Li10N3Br (space group P-6m2) was studied in r²SCAN, where its V_zz(N) equals -0.71 ×10²¹ V/m², its EFG asymmetry parameter η at the N site equals 0.20, its modulus of the nitrogen nuclear quadrupole coupling e²Qq/h equals 0.350 MHz, its maximum nitrogen nuclear quadrupole resonance (NQR) frequency equals 0.280 MHz, its V_zz(Br) equals 2.05 ×10²¹ V/m² and its EFG asymmetry parameter η at the Br site equals 0.00. Within HSE06, C16H8O8Th (space group C2/c) is found to have a calculated band-gap energy of 3.9 eV. Within MACE-MPA-0 (machine-learned potential), RbNaMgO2 (space group C2/c) ((001) plane strained biaxially by -1.5%) is found to have a mean atomic volume of 16 Å^3/atom. A C interstitial in B2CS (space group I-42d) (in the growth limit that most favours this defect) was studied in r²SCAN with HSE06 band edges (remark: further charges may be stable), where its ΔH_f (E_F = E_VBM + E_g/2) equals 5.02 eV. Within r²SCAN+rVV10 with HSE06 band edges, substitutional Fe on the Cd site in Ag2CdSiSe4 (space group I-42m) is found to have a number of unpaired electrons (q = +1) of 5 and a number of unpaired electrons (q = 0) of 4. MnSn2O6 (space group P42/mnm) was studied in r²SCAN+U, where its E_f equals -1.9 eV per atom. Within HSE06, Mn2O(PO4)2 (space group Pnma) is found to have a calculated lowest direct bandgap of 2.06 eV. ZnInGaTe2Se2 (space group C2) was studied in r²SCAN and r²SCAN+rVV10, where its largest linear electro-optic coefficient equals 5.90 pm/V, its largest EO figure of merit n³r equals 129 pm/V and its maximum electro-optic figure of merit n³r/ε (ε along the field) equals 12.0 pm/V. Within HSE06, H at an interstitial site in TiSn3O8 (space group Immm) (remark: further charges may be stable) is found to have a (+/0) charge transition level above the VBM of 3.18 eV and a (+/0) charge transition level below the CBM of 0.60 eV. Within r²SCAN+rVV10, a-Si-Sr-B-O-N (cation ratio Si:Sr:B = 59:24:17, N/(N+O) = 0.54) (remark: a learned potential made the glass) is found to have a harmonic phonon specific heat at 100 K of 0.220 kJ/(kg K), a harmonic phonon specific heat at 150 K of 0.337 kJ/(kg K), a harmonic phonon specific heat at 200 K of 0.437 kJ/(kg K), a harmonic phonon specific heat at 250 K of 0.523 kJ/(kg K), a harmonic phonon specific heat at 300 K of 0.595 kJ/(kg K) and a harmonic phonon specific heat at 400 K of 0.702 kJ/(kg K). MnCo2Sn (space group Fm-3m) (+3% uniaxial strain along [110]) was studied in HSE06 (remark: doubtful; without LO-TO splitting), where its top zone-centre optical mode equals 230 cm^-1. Ti3V2Si3 (space group P63/mcm) was studied in r²SCAN, where its V_zz(Ti) equals -2.20 ×10²¹ V/m², its EFG asymmetry parameter η at the Ti site equals 0.70, its modulus of the titanium nuclear quadrupole coupling e²Qq/h equals 13.1 MHz, its maximum titanium nuclear quadrupole resonance (NQR) frequency equals 2.67 MHz, its V_zz(V) equals -3.16 ×10²¹ V/m² and its EFG asymmetry parameter η at the V site equals 0.00. MnNiRh14 (space group P4/mmm) was studied in r²SCAN + SOC, where its Ni orbital magnetic moment (spin quantization axis along c) equals 0.063 μB and its local orbital moment on Ni for spin quantisation along the a axis equals 0.056 μB. Within r²SCAN, MgCN2 (space group R-3m) is found to have a linear thermal expansion coefficient α_a at 300 K of 15.2 ppm/K, a coefficient of linear thermal expansion (CLTE) parallel to b at 300 K of 15.2 ppm/K and an axial thermal expansivity α_c at 300 K of 3.2 ppm/K. Within r²SCAN, YNbF6 (space group C2/m) is found to have a mean atomic volume of 15 Å^3/atom. Within r²SCAN+rVV10, BaGa2Te2S2 (space group Cccm) (absolute temperature 300 K) is found to have a median free path of the heat carriers of 14 nm, a median group velocity of heat-carrying phonons of 1.6 km s⁻¹ and a median phonon lifetime (heat-carrying modes) of 8.3 ps. Within PBEsol, Ba2ZrPbO6 (space group Fm-3m) (remark: without LO-TO splitting) is found to have a top zone-centre optical mode of 747 cm^-1. Within HSE06 + SOC, hole transport in AlAsO4 (space group I-4) (remark: The holes are so heavy that they may hop rather than move in bands, which the calculation assumes) is found to have a (S²σ/τ)_max at T = 300 K of 16 ×10¹⁰ W/(m K² s), a (S²σ/τ)_max at T = 600 K of 14 ×10¹⁰ W/(m K² s) and a (S²σ/τ)_max at T = 900 K of 12 ×10¹⁰ W/(m K² s). Within LDA+SOC, BaNa2Mg (space group Fm-3m) is found to have a DOS within ~0.2 eV of E_F of 0.949 states/eV per atom and an average Fermi velocity of 3.368 10⁵ m/s. Within r²SCAN0, Ba2ZnV2O8 (space group P21/c) is found to have a calculated band-gap energy of 6.4 eV. Within HSE06+D3, Cs2HfF6 (space group P-3m1) (remark: the highest polar mode's) is found to have an ω_TO(Γ) of 473 cm^-1. Within r²SCAN+rVV10 with HSE06 band edges, a Pd antisite on the Rb site in Rb2Pd3Se4 (space group Fddd) (in the growth limit that most favours this defect) is found to have a ΔH_f (E_F = E_VBM + E_g/2) of 1.46 eV. Ag2ZnF4 (space group Pbam) was studied in r²SCAN, where its electron density-of-states effective mass equals 0.48 m_0, its effective density of states in the conduction band at 300 K equals 8.3e+18 cm^-3, its E_CB2 − E_CB1 equals 1.59 eV, its m_h* equals 4.8 m_0, its density of states effective mass of holes equals 6.5 m_0 and its effective DOS N_v (T = 300 K) equals 4.1e+20 cm^-3. Mg on La's site in LaB3O6 (space group C2/c) was studied in r²SCAN with HSE06 band edges (remark: further charges may be stable), where its zero-phonon energy for electron capture at a centre of charge 0 equals 5.70 eV, its relaxation energy for electron capture in charge state 0 equals 1.38 eV, its mean phonon energy of the q → q − 1 electron-capture transition with q = 0 equals 95 meV, its classical CC-diagram barrier to nonradiative electron trapping by a defect of charge 0 equals 3.37 eV, its luminescence peak if a centre of charge 0 captures an electron radiatively equals 4.32 eV and its free-to-bound emission linewidth at 300 K (electron capture in charge state 0) equals 0.87 eV. Within HSE06 + SOC, hole transport in Tl2CdSnTe4 (space group I-42m) is found to have a Seebeck coefficient S at T = 600 K and doping concentration 1e+18 cm⁻³ of 480 uV/K, a Seebeck coefficient S at T = 600 K and doping concentration 1e+19 cm⁻³ of 290 uV/K, a Seebeck coefficient S at T = 600 K and doping concentration 1e+20 cm⁻³ of 118 uV/K and a Seebeck coefficient S at T = 600 K and doping concentration 1e+21 cm⁻³ of 50 uV/K. Within r²SCAN+rVV10 with HSE06 band edges, substitutional F on the Te site in Sc2GeTe4 (space group C2/m) (4i site at (0.12, 0, 0.46), under the growth conditions most favorable for the defect) is found to have a defect formation energy at the valence band maximum (q = +1) of 0.98 eV and a defect formation energy at the valence band maximum (q = 0) of 1.78 eV. Within r²SCAN with HSE06 band edges, interstitial Ca in Ca3TeO6 (space group P21/c) (in the growth that favours it most) (remark: further charges may be stable) is found to have a defect formation energy at the valence band maximum (q = +1) of 2.90 eV and a defect formation energy at the valence band maximum (q = 0) of 6.34 eV. Within r²SCAN with HSE06 band edges, Li at an interstitial site in RbHSO4 (space group Pc) (remark: further charges may be stable) is found to have a number of unpaired electrons (q = +1) of 0.00 and a number of unpaired electrons (q = 0) of 1. SrAu3In3 (space group Pmmn) was studied in r²SCAN, where its Fermi-surface rms of the electron group velocity equals 0.79 ×10⁶ m/s, its logarithmic average phonon frequency ω_log equals 7.3 meV, its root-mean-square phonon energy ħω_2 weighted by electron–phonon coupling equals 9.7 meV, its λ⟨ω²⟩ equals 41 meV², its phonon energy ħω where cumulative λ(ω) reaches λ/2 equals 6.6 meV and its high-energy cut-off of the phonon spectrum equals 20 meV. Within r²SCAN, the (20-1) surface of Cu2Al2SeS3 (space group C2) (ending in S over Al, from the bulk band edges) is found to have a surface electron affinity of 3.6 eV. a tetragonal BaNb7O9(001)/cubic SrO(100) stack was studied in r²SCAN+rVV10, where its smallest cross-interface atomic separation equals 2.39 angstrom and its interface dipole potential equals 1.35 eV. Within r²SCAN+rVV10 shifted to the HSE06 gap, KNH2 (space group P21/m) is found to have a refractive index at 589 nm for light polarized along b of 1.58, a refractive index n for 589 nm light polarised normal to (001) of 1.62 and a n_a(589 nm) of 1.68.